Calculated properties

Ti3SnO8 in P-43m / PET-OMat-S (machine-learned potential) / unit cell volume (Z = 1) 120.8 Å³